Computed values

formula	symmetry	system	functional	remark	result
PtCs<sub>2</sub>	P6<sub>3</sub>/mmc	hole transport	HSE06 + SOC	The holes are so heavy that they may hop rather than move in bands, which the calculation assumes	highest power factor over relaxation time (300 K) 15 ×10¹⁰ W/(m K² s); highest power factor over relaxation time (600 K) 17 ×10¹⁰ W/(m K² s); highest power factor over relaxation time (900 K) 16 ×10¹⁰ W/(m K² s)
WTe<sub>2</sub>	P6<sub>3</sub>/mmc	-	r²SCAN with independent particles and HSE06's gap	-	spread of the onset of absorption between polarisations 0.15 eV; electronic permittivity by independent particles 15.84; limiting solar efficiency of a film 500 nm thick 19.2 %; absorption coefficient at 589 nm 25.37 per μm